Calculations on Au2 Ba1 P2 (I4/mmm) with PET-OMat-S (machine-learned potential) yield a unit cell volume (Z = 2) of 217.7 Å³.
Calculations on Bi2GeO5 (Cmc21) with hybrid DFT (HSE06) yield a unit cell volume (32 atoms) of 475.8 Å³.
Calculations on orthorhombic lithium borohydride with hybrid DFT (HSE06) yield a cell volume of 209.8 Å³ and a number of atoms in the cell of 24.
Calculations on Pd3 Zn4 (Immm) with DFT (r2SCAN) yield a cell volume V of 194.7 Å³ and a number of atoms in the cell of 14.
Calculations on Ag1 Al3 As2 Te2 (P-4m2) with r2SCAN+rVV10 yield a unit cell volume (Z = 1) of 210.2 Å³.
With DFT (r2SCAN), we obtain for As4 Pd4 Zr3 (Pm) a unit cell volume (Z = 1) of 200.6 Å³.
With PBE0, we obtain for monoclinic silver telluride a volume of the unit cell of 279.7 Å³ and a number of formula units Z of 4.
Calculations on Ag2 S4 Tl2 Zr1 (C2/m) with DFT (r2SCAN) yield a unit cell volume (18 atoms) of 417.1 Å³.
With DFT (r2SCAN), we obtain for Dy3 F1 O4 (R-3m) a unit cell volume (hexagonal axes) of 636.5 Å³ and a number of formula units Z of 6.
Calculations on Al5 As1 Bi2 P2 (I-4m2) with DFT (PBEsol) yield a unit cell volume of 500.1 Å³, a number of formula units Z of 2 and a volume per atom of 25.00 Å³.
Calculations on Ni1 Pd2 Sn1 (P4/nmm) with hybrid DFT (HSE06) yield a cell volume of 118.6 Å³ and a number of atoms in the cell of 8.
With SevenNet-l3i5 (machine-learned potential), we obtain for Ga1 Gd1 Ir3 Y1 (R3m) a volume of the conventional unit cell (hexagonal axes, 18 atoms) of 328.7 Å³.
With DFT (PBEsol), we obtain for Ag1 Cu2 O4 Sb1 (I-42m) a volume of the unit cell of 215.5 Å³, a number of atoms in the cell of 16 and a volume per atom of 13.47 Å³.
Calculations on Li2 Pd1 S2 (Immm) with r2SCAN+rVV10 yield a volume of the unit cell of 180.7 Å³, a number of atoms in the cell of 10 and a volume per atom of 18.07 Å³.
With DFT (PBE), we obtain for Al1 In1 P1 Sb1 (P3m1) a conventional cell volume of 111.8 Å³ and a number of atoms in the cell of 4.
Calculations on Pd2 Pt1 Si4 Ti1 (Pm) with PET-OMAD-S (machine-learned potential) yield a unit-cell volume (Z = 1) of 118.4 Å³.
Calculations on Al2 B1 Ga2 N5 (Imm2) with hybrid DFT (HSE06) yield a unit-cell volume (Z = 2) of 195.2 Å³.
Calculations on Al3 Mn1 (I4/mmm) with DFT (r2SCAN) yield a unit cell volume (Z = 2) of 115.6 Å³.
Calculations on SiO2 (Fddd) with non-SCC DFTB (tight binding) yield a volume of the conventional unit cell of 627.3 Å³, a number of atoms in the cell of 48 and a volume per atom of 13.07 Å³.
With r2SCAN+rVV10, we obtain for Cs₃BiCl₆ (cesium hexachlorobismuthate(III)) (C2/c) a unit cell volume (Z = 8) of 2806 Å³.
With DFT (r2SCAN), we obtain for Na (Im-3m) a unit cell volume of 75.33 Å³, a number of atoms in the cell of 2 and a volume per atom of 37.67 Å³.
With r2SCAN+rVV10, we obtain for Cu1 Ni2 Zr1 (I4/mmm) a unit cell volume of 105.1 Å³, a number of atoms in the cell of 8 and a volume per atom of 13.14 Å³.
With hybrid DFT (HSE06), we obtain for Ge1 Mo1 Si2 Ti4 (Imm2) a unit-cell volume (Z = 2) of 239.2 Å³ and a volume per atom of 14.95 Å³.
Calculations on Cd1 Mg1 S8 Sc4 (F-43m) with PET-OMat-S (machine-learned potential) yield a conventional cell volume of 1249 Å³ and a number of formula units Z of 4.
With DFT (r2SCAN), we obtain for hexagonal FeGe (P6/mmm) a volume of the conventional unit cell of 88.54 Å³, a number of formula units Z of 3 and a volume per atom of 14.76 Å³.
With vdW-DF3-opt2, we obtain for Ag2 Ba1 S2 Se1 Sr1 (Cm) a conventional cell volume of 369.0 Å³, a number of formula units Z of 2 and a volume per atom of 26.36 Å³.
With DFT (PBEsol), we obtain for Ba2HfGeO6 (P4/mmm) a cell volume of 130.0 Å³ and a number of atoms in the cell of 10.
Calculations on Au2MgSiO4 (C2/m) with DFT (PBEsol) yield a unit-cell volume of 179.6 Å³ and a number of formula units Z of 2.
With MACE-MPA-0 (machine-learned potential), we obtain for IrPb (Cmcm) a cell volume V (8 atoms) of 173.4 Å³ and a volume per atom of 21.68 Å³.
With PET-OMat-S (machine-learned potential), we obtain for Co (Fm-3m) a unit cell volume of 43.47 Å³ and a number of atoms in the cell of 4.
Calculations on Ta2V3C2N3 (P-6m2) with DFT (PBEsol) yield a unit cell volume (Z = 1) of 95.89 Å³.
Calculations on TaWSi4 (C2/m) with DFT (r2SCAN) yield a unit cell volume of 167.3 Å³ and a number of formula units Z of 2.